DFT results

| Compound | Space group | Functional | Result |
|---|---|---|---|
| Ga2GeTa5 | I4/mcm | r2SCAN meta-GGA | Bader partial charge averaged over Ta sites 0.61 e; Bader partial charge averaged over Ga sites -0.94 e; Bader partial charge averaged over Ge sites -1.19 e |
| CaHfIr2 | P4/mmm | r2SCAN meta-GGA | Bader partial charge averaged over Ca sites 1.31 e; Bader partial charge averaged over Hf sites 1.83 e; Bader partial charge averaged over Ir sites -1.57 e |
| shandite-type Ni3S2Sn2 | - | r2SCAN meta-GGA | Bader partial charge averaged over Ni sites 0.08 e; Bader partial charge averaged over Sn sites 0.65 e; Bader partial charge averaged over S sites -0.78 e |
| Cm(SO4)F | Pnma | r2SCAN meta-GGA | average Bader charge of Cm 2.34 e; Bader partial charge averaged over S sites 4.12 e; Bader partial charge averaged over O sites -1.42 e; Bader partial charge averaged over F sites -0.78 e |
| Ca2Ge5Pt3 | Ibam | r2SCAN meta-GGA | Bader partial charge averaged over Ca sites 1.43 e; Bader partial charge averaged over Pt sites -1.15 e; Bader partial charge averaged over Ge sites 0.11 e |
| BaCu2H4 | Cc | r2SCAN meta-GGA | Bader partial charge averaged over Ba sites 1.40 e; Bader partial charge averaged over Cu sites 0.24 e; Bader partial charge averaged over H sites -0.47 e |
| Cu6InZn6 | Immm | r2SCAN meta-GGA | Bader partial charge averaged over Cu sites -0.21 e; Bader partial charge averaged over Zn sites 0.14 e; Bader partial charge averaged over In sites 0.42 e |
| AuCu2Zn3 | Cmmm | r2SCAN meta-GGA | Bader partial charge averaged over Cu sites -0.06 e; Bader partial charge averaged over Au sites -0.81 e; Bader partial charge averaged over Zn sites 0.31 e |
| O6Se2SrZn | P2_1/c | r2SCAN meta-GGA | Bader partial charge averaged over Sr sites 1.70 e; Bader partial charge averaged over Zn sites 1.38 e; Bader partial charge averaged over Se sites 2.05 e; Bader partial charge averaged over O sites -1.20 e |
| V5NiRu6 | Immm | r2SCAN meta-GGA | Bader partial charge averaged over V sites 1.15 e; Bader partial charge averaged over Ni sites -0.12 e; Bader partial charge averaged over Ru sites -0.94 e |
| AlTi4 | Imma | r2SCAN meta-GGA | Bader partial charge averaged over Ti sites 0.33 e; Bader partial charge averaged over Al sites -1.26 e |
| Cs2F6GaNa | R-3m | r2SCAN meta-GGA | Bader partial charge averaged over Cs sites 0.92 e; Bader partial charge averaged over Na sites 0.90 e; Bader partial charge averaged over Ga sites 2.17 e; Bader partial charge averaged over F sites -0.82 e |